DFT results

Task: estimate the r²SCAN result for TiIrP (Pnma).
Answer: maximum ρλ over the transport axes 89.3 ×10⁻¹⁶ Ω m²

Task: estimate the r²SCAN result for Sc3Cu4Si4 (Immm).
Answer: electron–phonon coupling constant times mean square phonon energy (r2SCAN, including any spin–orbit correction) 110 meV², Allen-Dynes logarithmic average frequency ω_ln (r2SCAN, any SOC correction included) 22.9 meV and depairing current density J_d of the defect-free crystal 0.00 MA/cm²

Q: What does r2SCAN+rVV10 with HSE06 band edges give for the Gd2BiO2(001) [I4/mmm]/zinc selenide (110) [F-43m] interface (remark: this method failed a lab check: a barrier's change between two metals on one substrate; 4f levels left out)?
A: The barrier height Φ_Bn is -0.00963 eV and the barrier height Φ_Bp is 2.35 eV.

Task: estimate the HSE06 with spin–orbit coupling result for electron carriers in CaAgBi (P63mc).
Answer: S (600 K, doping 1e+18 cm⁻³) -62 μV/K, S (600 K, doping 1e+19 cm⁻³) -67 μV/K, S (600 K, doping 1e+20 cm⁻³) -97 μV/K and S (600 K, doping 1e+21 cm⁻³) -90 μV/K

Q: What does HSE06 give for ZrSnTe4 (Cmc21)?
A: The calculated lowest direct bandgap is 0.70 eV, the calculated band gap including spin-orbit coupling is 0.50 eV and the calculated E_g^dir (with SOC) is 0.60 eV.

Task: estimate the r²SCAN result for CaLa3Ni4 (P3m1).
Answer: formation energy per atom -0.21 eV/atom

Task: estimate the r²SCAN result for Ba2NpO3N (Immm).
Answer: maximum sphere-projected spin moment 1.91 μB

Task: estimate the HSE06 result for NiV2Te6 (C2/m).
Answer: maximum absolute local magnetic moment on V (atomic-sphere integration) 1.39 μB and maximum absolute local magnetic moment on Te (atomic-sphere integration) 0.14 μB

Task: estimate the r2SCAN with HSE06 band edges result for substitutional zirconium on the thulium site (ZrTm) in RbTmO2 (R-3m) (at the defect's most favorable μ limit) (remark: further charges may be stable).
Answer: defect formation energy E^f for a mid-gap Fermi level -0.77 eV

Task: estimate the HSE06 result for Au4GeP10 (R3m).
Answer: calculated band gap including spin-orbit coupling 0.00 eV

Task: estimate the HSE06 result for RaCaScPO6 (F-43m).
Answer: calculated band gap 5.35 eV

Task: estimate the HSE06 result for a (100) slab of La3Fe2N3P2 (I4/mmm) (5.6 Å slab).
Answer: average DOS within approximately ±0.2 eV of the Fermi level 0.167 states/eV per atom, spin polarisation near the Fermi level 39.22 % and largest local magnetic moment (spin contribution) 2.708 μB

Task: estimate the r2SCAN+U result for CeClF2 (Cmcm).
Answer: CBM effective mass 20.00 m_0

Task: estimate the r2SCAN+rVV10 with HSE06 band edges result for a germanium(100) [Fd-3m]/indium sulfide (001) [I41/amd] stack.
Answer: valence band offset E_v(Ge) − E_v(In2S3) 2.09 eV and conduction band offset E_c(Ge) − E_c(In2S3) 0.825 eV

Q: What does r²SCAN give for SrPtH4 (I4/mcm)?
A: The high-frequency dielectric constant ε_∞ (r2SCAN) is 4.87.

Task: estimate the r²SCAN result for Ca2Pd3Cu (R-3m).
Answer: imaginary part of the interband dielectric function at 0.5 eV 37, imaginary part of the interband dielectric function at 0.75 eV 36, imaginary part of the interband dielectric function at 1 eV 32, imaginary part of the interband dielectric function at 1.25 eV 24, imaginary part of the interband dielectric function at 1.5 eV 23 and imaginary part of the interband dielectric function at 2 eV 17

Q: What does r²SCAN give for MgRh6As4 (P-6m2)?
A: The unscreened free-carrier plasma energy ħω_p is 2.84 eV, the opaque-surface solar absorptance α_sol is 48 %, the light transmittance τ_v of a 10 nm layer is 25 % and the interband ε_2 averaged over 800–2500 nm is 30.

Task: estimate the rigid-ion Morse (force field) result for Ba5SrTi4O14 (Amm2) (P = 4.5 GPa).
Answer: volume per atom 13.6 A^3/atom

Q: What does r²SCAN give for CaCu4In (F-43m)?
A: The DOS at the Fermi level is 0.45 per eV per atom.

Q: What does HSE06 give for Sc3AlO6 (R3)?
A: The formation energy per atom is -3.52 eV/atom.

Q: What does r²SCAN give for YIn5 (Cmmm)?
A: The calculated band gap is 0.00 eV.

Task: estimate the r2SCAN+rVV10 result for C16H12Cu2HgI4N2S (C2/c).
Answer: effective mass of holes at 13° to the ab-plane normal 13 m_0, hole effective mass at 13 degrees from the crystallographic a direction 24 m_0 and m_h* along b 42 m_0

Task: estimate the r²SCAN result for Sc4Mg3Ni (P4/mmm).
Answer: net spin moment 0.00 μ_B/atom

Q: What does r²SCAN give for NiAu7 (Fm-3m)?
A: The formation energy per atom is 0.08 eV/atom.

Q: What does HSE06 give for BaCuAs (P-6m2)?
A: The lowest zone-center optical phonon frequency (negative if imaginary) is 98.57 1/cm.

Q: What does HSE06 give for Na3Er4Pd24AuO32 (Im-3) (remark: 4f levels left out)?
A: The calculated band gap is 0.51 eV.

Task: estimate the r²SCAN result for 193Ir Mössbauer spectroscopy of Na4Rh3IrS8 (R-3m).
Answer: δ(Ir) relative to metallic Ir -0.84 mm/s

Q: What does vdW-DF3-opt2 give for LiZnP (F-43m)?
A: The formation energy per atom is -0.58 eV/atom.

Task: estimate the PBEsol+DMFT result for Ca2CuF8 (C2/m) ((010) biaxial strain, ε_∥ = +3%, ε_⊥ = 0).
Answer: max. long-lived d moment (PM state) 0.882 μB, maximum short-time (τ = 0) d-shell moment 1.286 μB and quasiparticle mass enhancement factor m*/m_b 3.231

Task: estimate the r2SCAN+rVV10 result for KTlCaCl6 (P-31c).
Answer: DOS effective mass m_d* of the conduction band 1.7 m_0, effective conduction band density of states (300 K) 5.3e+19 per cm³, energy separation between the two lowest conduction bands 0.00 eV, hole effective mass m_h* 14 m_0, hole DOS effective mass 21 m_0 and effective valence band density of states (300 K) 2.4e+21 per cm³

Q: What does r²SCAN give for Y4Zr3O12 (P1)?
A: The C11 is 296 GPa, the C12 is 139 GPa, the C13 is 133 GPa, the C22 is 234 GPa, the C23 is 123 GPa and the C33 is 270 GPa.

Q: What does r2SCAN+rVV10 give for YMg(110) [Pm-3m] on a Mo3Ga(100) [Pm-3n] substrate?
A: The ideal work of separation (W_sep) is 3.00 J m⁻², the minimum distance across the interface d_min is 2.72 Å and the contact potential V_c is -0.96 eV.